* AgAlSiTe4 (I-4): r2SCAN+rVV10 stiffness matrix element C16 0.3 GPa
* Na2S5Si2 (Pbcn, #60): HSE06 net magnetic moment μ 0.00 μB/atom
* Ag2CuPtO4 (P2/m): r²SCAN rigidity modulus 31.8 GPa, elastic modulus 88.6 GPa, Poisson's ratio σ 0.39, D_calc 8.50 g cm⁻³, bulk modulus 136 GPa, universal anisotropy index (5G_V/G_R + K_V/K_R − 6) 4.4
* ordered Ga0.8Al0.2P0.2Sb0.8 (R3m, #160), zinc-for-gallium substitution (site 3 of 4), 1 in 12: N12 D(E) averaged from about 0.4 eV below to about 0.4 eV above E_F 0.144 states/eV per atom
* As5Mn2Pr4 (P-3m1, #164): r²SCAN net non-4f magnetic moment 0.00 μB per formula unit
* MoRu3 (P63/mmc): r²SCAN per cent change in a-axis length for a unit-cell volume change of 1 per cent 0.35, percent expansion of the c axis for 1% volume expansion 0.30
* B2 LuZn (Pm-3m), -1.6% biaxial strain in the (001) plane: r²SCAN D(E) averaged from about 0.2 eV below to about 0.2 eV above E_F 0.646 states/eV per atom, mean carrier speed at the Fermi energy 5.056 10⁵ m/s, elastic strain energy 2.901 meV per atom, average in-plane stress (σ_xx + σ_yy)/2 (tensile > 0) -1.714 GPa
* CsSe30Zr28 (Pmm2, #25): r²SCAN atomic volume 21.3 A^3/atom
* Ga2SbS4 (I4/m): HSE06 calculated E_g^dir 1.78 eV, calculated energy gap including spin-orbit interaction 1.74 eV
* Zr4PdPt (Cmmm): r²SCAN bare conduction-electron plasma energy E_p 4.20 eV, minimum unscreened plasma energy over polarizations 3.93 eV, lowest volume plasmon energy E_p 12.77 eV, localized surface plasmon resonance quality factor −ε_1/ε_2 at 633 nm 0.15, opaque-surface solar absorptance α_sol 38 %, visible light transmittance of a 10 nm film 19 %
* Cu3STe3V (R3m, #160), promethium-for-copper substitution: r2SCAN with HSE06 band edges (remark: further charges may be stable; 4f levels left out) transition level ε(2+/+) measured from the VBM 0.01 eV, transition level ε(2+/+) measured down from the CBM 1.04 eV
* Ag5Sn (C2, #5), -1% biaxial strain in the (100) plane: vdW-DF3-opt2 D(E) averaged from about 0.2 eV below to about 0.2 eV above E_F 0.280 states/eV per atom
* (110) L12 Rh3Ti surface, terminated by TiRh over 2 Rh and, on the other side, terminated by 2 Rh over TiRh: r²SCAN mean surface excess energy per unit area 2.53 J m-2, tensile surface stress averaged over both faces and all in-plane directions 1.8 N/m
* Se4Y2Zn (Fd-3m, #227): HSE06 with spin–orbit coupling relaxation-time-normalized electrical conductivity of the undoped crystal at 600 K 0.00057 ×10¹⁸ per Ω m s, relaxation-time-normalized electrical conductivity of the undoped crystal at 900 K 0.019 ×10¹⁸ per Ω m s
* AuSiAs (C2): r²SCAN square root of the per-axis mean-square displacement (MSD) of Au at 0 K 0.032 Å, square root of the per-axis mean-square displacement (MSD) of Si at 0 K 0.047 Å, square root of the per-axis mean-square displacement (MSD) of As at 0 K 0.038 Å
* Al9Ca2Fe3 (C2/c, #15): r²SCAN number of electrons in occupied 3d states per Fe atom 6.9, centre of gravity of the occupied Fe 3d states with respect to the Fermi energy -2.19 eV, number of electrons in occupied 3p states per Al atom 2.4, centre of gravity of the occupied Al 3p states with respect to the Fermi energy -3.21 eV